Calculated properties

With isotropic Eliashberg theory in r2SCAN, we obtain for Zr2Ni6Cu in C2/m a superconducting temperature by isotropic Eliashberg theory in r2SCAN, with any correction for spin-orbit coupling of 0.0 K.
Calculations on rock-salt TmS with isotropic Eliashberg theory in r2SCAN yield a superconducting temperature by isotropic Eliashberg theory in r2SCAN, with any correction for spin-orbit coupling of 3.9 K.
Calculations on Nd2MgO3 in Immm (spin-orbit: if heavy) with isotropic Eliashberg theory in r2SCAN yield a superconducting temperature by isotropic Eliashberg theory in r2SCAN, with any correction for spin-orbit coupling of 0.0 K.